{"formula": "Er₆Zn₂₃", "sg": "Fm3̄m", "xc": "r2SCAN meta-GGA", "unit cell volume [Å³]": 1937, "number of atoms in the cell": 116}
{"formula": "Sr₂Cu₃AgAs₄", "sg": "P4̄m2", "xc": "r2SCAN meta-GGA", "unit cell volume (Z = 1) [Å³]": 194.6}
{"formula": "AgScSe₂", "sg": "P3̄m1", "xc": "HSE06 hybrid DFT", "cell volume V [Å³]": 87.76, "number of formula units Z": 1}
{"formula": "Li3BiS4", "sg": "I-42m", "xc": "GGA-PBEsol", "volume of the conventional unit cell (Z = 2) [Å³]": 350.8}
{"formula": "Rb₂Ag₂HfTe₄", "sg": "C2/m", "xc": "GGA-PBEsol", "unit-cell volume [Å³]": 550.1, "number of formula units Z": 2}
{"formula": "HgGa₄As₄Te", "sg": "R3m", "xc": "HSE06 hybrid DFT", "cell volume (hexagonal axes, 30 atoms) [Å³]": 750.5}
{"formula": "Bi₂SbS₂", "sg": "C2/m", "xc": "GGA-PBEsol", "unit cell volume [Å³]": 536.3, "number of formula units Z": 4}
{"formula": "Ge2Te5", "sg": "C2/m", "xc": "WC", "remark": "doubtful: it relaxed to a cell whose proportions differ from the given one's by over 8%", "unit-cell volume (Z = 2) [Å³]": 416.3}
{"formula": "K₂Tb₂ZrSe₆", "sg": "C2/m", "xc": "r²SCAN+rVV10", "cell volume (22 atoms) [Å³]": 655.2}
{"formula": "BaLa₂Cu", "sg": "P3̄m1", "xc": "r2SCAN meta-GGA", "cell volume V [Å³]": 156.6, "number of formula units Z": 1}
{"formula": "AuGa₃", "sg": "Pm3̄n", "xc": "r2SCAN meta-GGA", "volume of the conventional unit cell [Å³]": 143.4, "number of atoms in the cell": 8, "volume per atom [Å³]": 17.93}
{"formula": "GeNb₂MoO₁₀", "sg": "P4̄", "xc": "r²SCAN+rVV10", "cell volume V (Z = 1) [Å³]": 181.9}